1. BaMn2Fe4O11 (Cc): r2SCAN+U net magnetic moment μ 0.33 μ_B/atom
2. KCuCl4 (I4/mcm, #140): r2SCAN+U+rVV10 V/N 26.2 Å³/atom